Calculated properties

Within PBEsol+DMFT, YPd2Al (P63/mmc) ((0001) biaxial strain, ε_∥ = +2%, ε_⊥ = 0) is found to have a γ_el of 4.708 mJ/(mol K²). CuCN2 (R-3m) (-3% uniaxial strain along [0001]) was studied in PBEsol+DMFT, where its γ_el equals 4.204 mJ/(mol K²). A (11-20)-oriented surface of Ba2RhNi (R3m) (t_film = 4.2 Å) was studied in PBEsol+DMFT, where its γ_el equals 28.536 mJ/(mol K²). Zr2Zn16Ga (R3m) was studied in r²SCAN, where its E above hull equals 31 meV atom⁻¹, its E_coh equals 2.17 eV/atom, its density of states at the Fermi energy equals 0.22 per eV per atom, its bare electronic specific heat coefficient γ equals 9.7 mJ/(mol K²) and its ρ equals 7.66 g/cc. Within r²SCAN, Zr2Fe (I4/mcm) is found to have an E above hull of 112 meV atom⁻¹, an E_coh of 5.34 eV/atom, a density of states at the Fermi energy of 1.25 per eV per atom, a bare electronic specific heat coefficient γ of 8.82 mJ/(mol K²) and a ρ of 6.94 g/cc. Zr6RuInSi (P-6) was studied in PBEsol+DMFT, where its γ_el equals 23.787 mJ/(mol K²). Within r²SCAN, LaY5Au6 (Cmmm) is found to have an E above hull of 55 meV atom⁻¹, an E_coh of 4.65 eV/atom, a density of states at the Fermi energy of 0.60 per eV per atom, a bare electronic specific heat coefficient γ of 16.9 mJ/(mol K²), a ρ of 10.31 g/cc and a formation enthalpy with spin-orbit coupling of -0.921 eV/atom. YB (Cmcm) was studied in r2SCAN+rVV10, where its S_vib at 50 K equals 3.6 J/(mol K), its S_vib at 100 K equals 13.2 J/(mol K), its S_vib at 200 K equals 31.2 J/(mol K), its S_vib at 298 K equals 45.6 J/(mol K), its S_vib at 600 K equals 75.6 J/(mol K) and its S_vib at 1000 K equals 100.0 J/(mol K). Within r2SCAN+rVV10, La2NiCuBi4 (P-4m2) is found to have an E above hull of 24 meV atom⁻¹, an E_coh of 4.10 eV/atom, a density of states at the Fermi energy of 0.46 per eV per atom, a bare electronic specific heat coefficient γ of 8.72 mJ/(mol K²), a ρ of 9.83 g/cc and a formation enthalpy with spin-orbit coupling of -0.625 eV/atom. Within r2SCAN, harmonic, at constant volume, Sr2Pt8P (Amm2) is found to have a constant-volume heat capacity at 298 K (r2SCAN, harmonic approximation) of 262 J/(mol K). AcSbS3 (P21/c) was studied in PET-OMat, harmonic, at constant volume, on a structure that the potential relaxed and DFT didn't, where its lattice specific heat C_v at 298 K (harmonic phonons, ML potential) equals 117.0 J/(mol K). A (111)-oriented surface of IrRh3 (Pm-3m) (t_film = 4.4 Å) was studied in PBEsol+DMFT, where its γ_el equals 19.860 mJ/(mol K²). Within r2SCAN+rVV10, amorphous Ge25S48Te27 (remark: a learned potential made the glass) is found to have a vibrational entropy at room temperature of 4.40 k_B per atom and a zero-point energy of 35.3 meV atom⁻¹. Within PET-OMAD-S (machine-learned potential), SrBe2PAs (I4mm) is found to have a lowest ω_opt(Γ) (< 0 if imaginary) of 100.0 cm-1, an isotropically averaged linear thermal expansion coefficient (TEC) at room temperature of 11.13 10⁻⁶/K, an in-plane (⊥ c) coefficient of linear thermal expansion at room temperature of 22.69 10⁻⁶/K, a CTE ∥ c at room temperature of -12.00 10⁻⁶/K, a Grüneisen constant γ at room temperature of 1.161 and a C_p at room temperature of 107.60 J/(mol K). Within r²SCAN, AgSnO(AsO4) (C2/c) is found to have a S_vib at 50 K of 20.0 J/(mol K), a S_vib at 100 K of 57.6 J/(mol K), a S_vib at 200 K of 127.2 J/(mol K), a S_vib at 298 K of 182.4 J/(mol K), a S_vib at 600 K of 300.8 J/(mol K) and a S_vib at 1000 K of 396.8 J/(mol K). Within PBEsol+DMFT, Mn3Ni (P-6m2) is found to have a γ_el of 23.352 mJ/(mol K²).